Cu2ZnSiTeS3 (space group Cm) by HSE06+D3 => unit cell volume 308.6 Å³, number of formula units Z 2
Zr2CrAg (space group P4/mmm) by GGA-PBEsol => volume of the unit cell 71.68 Å³, number of atoms in the cell 4
C3H5NTe2 (space group P-1) by r²SCAN+D3(BJ) => conventional cell volume 333.1 Å³, number of formula units Z 2
ScGaAlN3 (space group P3m1) by GGA-PBEsol => cell volume (Z = 1) 57.92 Å³, volume per atom 9.653 Å³